Calculated properties

* Er₃Si₅(0001)/Si(111), Cl interstitial at the interface, 1.3×10¹⁴ atoms/cm²: HSE06 hybrid DFT (remark: another sort of site lies lower; a lone dopant may differ; an idealized interface; the same calculation in r2SCAN failed its lab check) electron SBH 0.22 eV, p-type Schottky barrier height 0.93 eV
* BaYAgSeS₂ in Cmcm, no. 63: r²SCAN+rVV10 Y-site V_zz 3.14 ×10²¹ V/m², (V_xx − V_yy)/V_zz at the Y site 0.40, Se-site V_zz -8.03 ×10²¹ V/m², (V_xx − V_yy)/V_zz at the Se site 0.11, S-site V_zz 4.99 ×10²¹ V/m², (V_xx − V_yy)/V_zz at the S site 0.29
* CsNS2O4F2 in P21/c: r2SCAN meta-GGA mean Bader atomic volume of cesium 37.6 Å^3, mean Bader atomic volume of nitrogen 16.7 Å^3, mean Bader atomic volume of sulfur 4.1 Å^3, mean Bader atomic volume of oxygen 18.9 Å^3, mean Bader atomic volume of fluorine 16.1 Å^3
* trigonal SiO₂(101̄0) grown on CaF₂(110): r²SCAN+rVV10 minimum interfacial distance 1.62 Å